Computed values

r2SCAN predicts that intermetallic Ag4Ni5 [I4/mmm, no. 139] (remark: another spin order may be lower) has a magnetic moment of 3.13 μB/formula unit.

r2SCAN gives Ba4CaCu3O8 (barium calcium copper oxide) [I4/mmm, no. 139] (remark: the magnetic order is undecided) a net magnetic moment of 0.00 μB per formula unit.

revPBE gives TiAlO3 (titanium aluminum oxide) [R3c, no. 161] (remark: another spin order may be lower) a total magnetic moment of 1.0 μB/formula unit.

r2SCAN gives PbCuVO4(OH) [Pnma, no. 62] a total spin moment of 0.00 μB/formula unit.